With r²SCAN+rVV10, we obtain for Ba2GaSbS5 [Pnma] a magnetic moment of 0.00 μB per formula unit.
Calculations on CaNiOTe [P21/m] with r2SCAN yield a magnetic moment of 0.00 μB per formula unit.
With SOGGA, we obtain for MnIr3 [Pm-3m] (remark: other calculations of this phase find no net moment) a magnetic moment of 1.90 μB per formula unit.
With PBE+U, we obtain for Li6Eu6As17 [I-43m] (remark: another spin order may be lower) a magnetic moment of 41.38 μB per formula unit.
Calculations on Sc5GaTe4 [I4/m] with r²SCAN+rVV10 yield a magnetic moment of 0.00 μB per formula unit.
With r²SCAN+rVV10, we obtain for CoNi2Bi2S2 [C2/m] a magnetic moment of 0.00 μB per formula unit.
With r2SCAN, we obtain for TlI3 [C2/m] a magnetic moment of 0.00 μB per formula unit.
With r2SCAN, we obtain for NaNb3O3 [Pm-3m] a magnetic moment of 0.00 μB per formula unit.
Calculations on Re2Fe7 [C2/m] with r2SCAN yield a magnetic moment of 16.60 μB per formula unit.
With PBEsol, we obtain for TiV2Si [P42/mmc] a magnetic moment of 0.00 μB per formula unit.
Calculations on IrPdPt2 [P4/mmm] with r2SCAN yield a magnetic moment of 0.81 μB per formula unit.
Calculations on NaRhS2 [R-3m] with PBE yield a magnetic moment of 0.00 μB per formula unit.